First-principles data

When triclinic Cd2MnPaO6 (P-1) is calculated with DFT-HSE06, the calculated band-gap energy is 3.1 eV.
When trigonal SrMn(PO4)2 (P-3) is calculated with r²SCAN+U, the Mn 3d PDOS per atom integrated over occupied states is 4.7, the mean energy of the filled manganese 3d states measured from the valence band edge is -4.22 eV, the P 3p PDOS per atom integrated over occupied states is 1.0, the mean energy of the filled phosphorus 3p states measured from the valence band edge is -4.97 eV, the O 2p PDOS per atom integrated over occupied states is 5.0 and the mean energy of the filled oxygen 2p states measured from the valence band edge is -2.76 eV.
We ran DFT-r2SCAN on tetragonal Ba2MgAu3Ga4 (P-4m2) and found that its formation energy from the elements is -0.6 eV atom⁻¹.
We ran DFT-r2SCAN on trigonal BaSrGa2Si2 (P-3m1) and found that its ρλ along the worst axis is 43.9 ×10⁻¹⁶ Ω m².